Simulation summary

With r²SCAN+rVV10, we obtain for ZrTe2 (space group C2/m, no. 12) a cell volume (18 atoms) of 559.3 Å³. With r2SCAN, we obtain for CrRu3O8 (space group Cmmm, no. 65) a cell volume of 247.2 Å³ and a number of formula units Z of 2. With PBE, we obtain for ThRu2B2 (space group Fddd, no. 70) a cell volume of 598.4 Å³ and a number of formula units Z of 8. Calculations on HfTi2N3 (space group I4/mmm, no. 139) with PET-OMAD-S (machine-learned potential) yield a cell volume (12 atoms) of 121.4 Å³.